Within r2SCAN, Sr2Ca3P4 (P21/c) is found to have an average net Bader charge per Sr atom of 1.40 e, an average net Bader charge per Ca atom of 1.40 e and an average net Bader charge per P atom of -1.75 e.
Within r2SCAN, Tl3OsF8 (P63mc) is found to have an average net Bader charge per Tl atom of 0.89 e, an average net Bader charge per Os atom of 2.72 e and an average net Bader charge per F atom of -0.67 e.